Calculations on Zn3Rh2NiZr3 [P-62m] with r2SCAN yield a bulk modulus of 150 GPa. Calculations on V2HfN2 [Immm] with r2SCAN yield a bulk modulus of 241 GPa.